LiAuF4 (C2/c) by G0W0 with spin-orbit coupling → computed energy band gap 6.28 eV
V2O5 (P4/n) by DFT-r2SCAN → theoretical density 3.41 g/cm3, energy relative to the most stable decomposition products -67 meV per atom, E_coh per atom 5.84 eV atom⁻¹ [experiment: V2O5 (Pmmn): cohesive energy = 5.56 eV per atom; V2O5 (orthorhombic, Pmmn): density = 3.36 g/cm³]